Simulation summary

DFT (r2SCAN) gives Cs2AgAuTe2 [P-6m2] a density of 6.125 g/cm³, a mean distance to the nearest neighbour of 3.160 Å, a lattice constant a of 4.795 Å, a lattice constant c of 11.25 Å and a mean distance from the Cs site to its 12 nearest neighbours of 3.946 Å. DFT (r2SCAN) predicts that TlPd2TiO5 [Imma] has a density of 7.89 g/cm³, an energy above competing phases of 117 meV/atom, a cohesive energy of 4.73 eV/atom and a states at Fermi level of 0.27 per eV per atom. r2SCAN+rVV10 predicts that ZrVO4 [P2/c] has a density of 5.52 g/cm³, an energy above competing phases of 4 meV/atom and a cohesive energy of 6.94 eV/atom. r2SCAN+rVV10 gives PdCu2Sb2 [P-3m1] a density of 8.65 g/cm³, an energy above competing phases of 184 meV/atom, a cohesive energy of 3.69 eV/atom and a states at Fermi level of 0.38 per eV per atom. DFT (PBEsol) gives RbBiSTe [R3m] a density of 5.788 g/cm³, a mean distance to the nearest neighbour of 3.035 Å, a lattice constant a of 4.318 Å, a lattice constant c of 24.20 Å and a mean distance from the Rb site to its 6 nearest neighbours of 3.458 Å. As measured, CuAlS2 (I-42d) has a density of 3.45 g/cm³. DFT (r2SCAN) predicts that chalcopyrite CuAlS2 [I-42d] has a density of 3.50 g/cm³, an energy above competing phases of -64 meV/atom and a cohesive energy of 4.32 eV/atom. r2SCAN+rVV10 gives a-Ta2O5-TiO2-Sc2O3 (26.1 mol% TiO2 and 12.2 mol% Sc2O3, balance Ta2O5) (remark: a learned potential made the glass) a density of 6.895 g/cm³, a Young's modulus of 97.403 GPa, a mean coordination of the cations of 5.732, a mean bond length of 1.985 Å and a formation energy of -3.149 eV/atom. r2SCAN+rVV10 gives Ca2AlNbO6 [Fm-3m] a density of 4.39 g/cm³, an energy above competing phases of 53 meV/atom and a cohesive energy of 6.49 eV/atom. r2SCAN+rVV10 predicts that U3(BO3)2Cl12 [R-3] has a density of 3.49 g/cm³, an energy above competing phases of 92 meV/atom and a cohesive energy of 4.90 eV/atom. r2SCAN+rVV10 gives amorphous Zn67Ge25Ga8 oxide (remark: a learned potential made the glass) a density of 5.07 g/cm³. DFT (r2SCAN) gives Zr2Co2NiCuAl2 [P-4m2] (spin-restricted) a density of 7.03 g/cm³, a cohesive energy of 5.00 eV/atom and a states at Fermi level of 0.93 per eV per atom. hybrid DFT (HSE06) predicts that Hf4Ni4AlGaSb2 [I-4] has a density of 10.05 g/cm³, a mean distance to the nearest neighbour of 2.554 Å, a lattice constant a of 5.973 Å, a lattice constant c of 11.94 Å, a mean distance from Al to its 4 nearest neighbours of 2.574 Å and a mean distance from Ga to its 4 nearest neighbours of 2.598 Å. DFT (r2SCAN) gives amorphous W61Si17Zr13Ti9 (remark: a learned potential made the glass) a density of 13.284 g/cm³ and a formation energy of 0.069 eV/atom. r2SCAN+U gives RuSiO5 [C2/m] a density of 3.45 g/cm³ and an energy above competing phases of 111 meV/atom. r2SCAN+rVV10 predicts that SrSn3Te4 [R-3m] has a density of 5.95 g/cm³, an energy above competing phases of 38 meV/atom and a cohesive energy of 3.48 eV/atom. DFT (r2SCAN) gives BaRuI6 [Pmma] a density of 4.64 g/cm³, an energy above competing phases of 25 meV/atom, a cohesive energy of 2.82 eV/atom and a states at Fermi level of 0.30 per eV per atom. DFT (r2SCAN) gives AgCuZnAlSe4 [I-4] a density of 5.24 g/cm³, an energy above competing phases of 47 meV/atom, a cohesive energy of 3.33 eV/atom and a states at Fermi level of 0.67 per eV per atom. r2SCAN+rVV10 predicts that TlAl2As3 [Cmc2_1] has a density of 5.39 g/cm³, an energy above competing phases of 47 meV/atom and a cohesive energy of 3.54 eV/atom. r2SCAN+U predicts that Li4Fe7O12 [P2_1] has a density of 4.64 g/cm³ and an energy above competing phases of 55 meV/atom. r2SCAN+rVV10 predicts that a-Se67Sb20Te13 has a density of 5.066 g/cm³ and a mean bond length of 2.595 Å. r2SCAN+rVV10 gives a-Ge39Te32As29 (remark: a learned potential made the glass) a density of 5.29 g/cm³. DFT (r2SCAN) predicts that BaAu2SnGe [P4/nmm] has a density of 9.76 g/cm³. r2SCAN+rVV10 predicts that a-Te64Ge28Sn8 (remark: a learned potential made the glass) has a density of 5.57 g/cm³. r2SCAN+D4 predicts that AsTeS2 [P1] has a density of 3.68 g/cm³ and an energy above competing phases of 52 meV/atom.